Simulation summary

When Cu2CdGeTe4 (space group I-42m) is calculated with r2SCAN+rVV10, the unit cell volume is 450.7 Å³ and the number of atoms in the cell is 16.
When HgSe (space group P42/mnm) is calculated with Stillinger-Weber (force field), the unit cell volume (8 atoms) is 242.3 Å³.
We ran GGA-PBEsol on hexagonal intermetallic Cu6CoNi (space group No. 187) and found that its unit cell volume (8 atoms) is 88.29 Å³.
When rhombohedral VO (vanadium oxide) (space group No. 166) is calculated with GGA-PBEsol, the unit cell volume (hexagonal axes, Z = 3) is 51.24 Å³.
When tetragonal intermetallic Co2Pt8ZnCd (space group No. 139) is calculated with MACE-MPA-0 (machine-learned potential), the unit cell volume is 360.8 Å³, the number of formula units Z is 2 and the volume per atom is 15.03 Å³.
We ran r²SCAN on SrV4O10 (space group P-1) and found that its unit cell volume (Z = 2) is 383.1 Å³.
When tetragonal intermetallic Ag8Zr (space group No. 139) is calculated with vdW-DF3-opt1, the unit cell volume (18 atoms) is 315.2 Å³.
We ran r²SCAN on cubic Zr3NbN4 (zirconium niobium nitride) (space group No. 221) and found that its unit cell volume (8 atoms) is 93.76 Å³.
We ran PBE+D3(BJ) on hexagonal GaTe (gallium telluride) (space group No. 186) and found that its unit cell volume (Z = 8) is 479.2 Å³.
We ran HSE on trigonal Ge2Mo3N4S2Te6W2 (space group No. 143) and found that its unit cell volume is 828.0 Å³, its number of formula units Z is 2 and its volume per atom is 21.79 Å³.
When Mn2VGe (space group Fm-3m) is calculated with r²SCAN, the unit cell volume is 222.2 Å³, the number of formula units Z is 4 and the volume per atom is 13.89 Å³.
We ran vdW-DF3-opt2 on monoclinic intermetallic Y2CuAl3 (space group No. 8) and found that its unit cell volume (12 atoms) is 239.6 Å³.